DFT results

MACE-MPA-0 (machine-learned potential) gives CoPtSi4 (R-3m) a unit cell volume (hexagonal axes, 36 atoms) of 526.5 Å³.